Within DFT (r2SCAN), a dilute Lu solute in HfNbC (space group Pmn21) is found to have a ΔH$_{sol}$(Lu on Hf site) of 0.44 eV, a heat of solution of lutetium on the hafnium sublattice at the solubility limit of 0.44 eV and a misfit volume of substitutional lutetium on the hafnium sublattice of 3.4 Å³.